* Ba6Y2Ga4O15 (P2/c): r2SCAN mean Bader charge (Ba) 1.57 e, mean Bader charge (Y) 2.21 e, mean Bader charge (Ga) 1.85 e, mean Bader charge (O) -1.42 e
* Hf3Se4 (Cmmm), (130) surface: r2SCAN (remark: perhaps lowered by a distortion) surface energy 0.44 J/m2
* orthorhombic Fe5Pt (Cmmm): r2SCAN calculated band gap 0.00 eV
* cubic HfMn (Fd-3m): PBEsol+DMFT largest lasting moment of a d shell in the paramagnet 0.618 μB, largest instantaneous moment of a d shell 2.134 μB
* orthorhombic Y2FeSn4 (Amm2): r2SCAN shear modulus 28.3 GPa, Young's modulus 74.3 GPa, Poisson ratio 0.31, density 6.87 g/cm³, hydrostatic bulk modulus 66.7 GPa, universal anisotropy index 0.51
* rhombohedral Ca2NiIr (R3m): r2SCAN+rVV10 largest spin moment within a sphere 0.25 μB
* olivine-type Mg2SiS4, sulfur-site vacancy, site 8d at 0.17 0.52 0.25: HSE06 (remark: further charges may be stable) transition level above valence band (+2/+1) 1.43 eV, transition level below conduction band (+2/+1) 2.60 eV, transition level above valence band (+1/0) 1.67 eV, transition level below conduction band (+1/0) 2.36 eV
* tetragonal GeCO4 (I-4): GW (G₀W₀@HSE06) calculated smallest direct gap 9.147 eV, median energy of the optical transitions 16.06 eV
* tetragonal CoFeRhO4 (P4122): r2SCAN+U gap slope with pressure -0.8 meV/GPa, calculated gap slope with log volume 0.15 eV, calculated least direct gap slope with log volume -0.04 eV, log moment slope with log volume 0.16, hydrostatic bulk modulus 192 GPa
* rhombohedral BaSrO2 (R-3m), strontium-site vacancy: r2SCAN with HSE06 band edges (remark: further charges may be stable) transition level above valence band (-1/-2) 1.04 eV, transition level below conduction band (-1/-2) 2.96 eV
* orthorhombic Ru5AuGa6 (Immm), (001) surface, 12.7 Å film: HSE06 density of states within about 0.2 eV of the Fermi level 0.315 states/eV per atom
* VCoAs, (110) film, about 8 Å thick (on the ordered crystal's own axes): PBEsol calculated smallest direct gap 0.265 eV